Simulation summary

Within DFT-LDA, Eu3In2P4 in Pnnm, no. 58 is found to have a heat of formation of -0.94 eV atom⁻¹.
Within GGA-PBEsol, AsBi2SbSn2Zn2 in P1, no. 1 is found to have a heat of formation of 0.02 eV atom⁻¹.
Experiment gives CdO3Si (phase not stated) a formation enthalpy of -1189 kJ/mol (298 K). CdO3Si in R-3c, no. 167 was studied in BLYP+D3(BJ), where its heat of formation equals -2.06 eV atom⁻¹.
AgF5Fe in C2/c, no. 15 was studied in r2SCAN+U, where its heat of formation equals -2.01 eV atom⁻¹.
IrPt2B2 in C2/m was studied in r²SCAN, where its heat of formation equals -0.20 eV atom⁻¹.
Ba3Nb4O15Ta in P4/mbm, no. 127 was studied in r²SCAN, where its heat of formation equals -3.15 eV atom⁻¹.
Within r²SCAN, BiPd6Te in P4/mmm, no. 123 is found to have a heat of formation of -0.18 eV atom⁻¹.
Within PET-OMAD-S (machine-learned potential), CdHgSSe in Pmm2, no. 25 is found to have a heat of formation of -0.39 eV atom⁻¹.
LiGaSi2As4 in I-4 was studied in r2SCANh, where its heat of formation equals -0.34 eV atom⁻¹.
Cu3PtZn in C2/c was studied in HSE, where its heat of formation equals -0.24 eV atom⁻¹.
B3Ba5FO9 in Pnma, no. 62 was studied in revTPSS, where its heat of formation equals -2.92 eV atom⁻¹.
Cu2F6Mn in C2/m, no. 12 was studied in r2SCANh, where its heat of formation equals -2.25 eV atom⁻¹.
Within r²SCAN, AuGaTe2 in R-3m, no. 166 is found to have a heat of formation of -0.12 eV atom⁻¹.
Pb2(Se2)(SeH)2 in P1 was studied in r2SCAN+rVV10, where its heat of formation equals -0.28 eV atom⁻¹.
Within r²SCAN, CeLi2MgSe4 in P2/m, no. 10 is found to have a heat of formation of -1.59 eV atom⁻¹.
AlBaSn3 in I4mm, no. 107 was studied in r²SCAN, where its heat of formation equals -0.36 eV atom⁻¹.
ordered GeS0.25Te0.75 in C2/m, no. 12 was studied in DFT-LDA (remark: doubtful: it includes the strain energy of another functional's geometry), where its heat of formation equals -0.09 eV atom⁻¹.
MoPt2 in Cmcm, no. 63 was studied in r²SCAN, where its heat of formation equals -0.36 eV atom⁻¹.
O8S2TlY in C2/m, no. 12 was studied in r²SCAN, where its heat of formation equals -2.05 eV atom⁻¹.
Within GGA-PBEsol, LaHf2Ni in P4/mmm is found to have a heat of formation of -0.06 eV atom⁻¹.
Within MACE-MPA-0 (machine-learned potential), GaN4ScY2 in C2, no. 5 is found to have a heat of formation of -1.26 eV atom⁻¹.
Within r²SCAN, Cu9Ga2Ge in P4/mmm is found to have a heat of formation of -0.05 eV atom⁻¹.
ordered Sn0.5Ge0.5Se2 in P-42c, no. 112 was studied in r2SCAN+rVV10, where its heat of formation equals -0.33 eV atom⁻¹.
Al2CuPd6 in P42/mnm, no. 136 was studied in r²SCAN, where its heat of formation equals -0.60 eV atom⁻¹.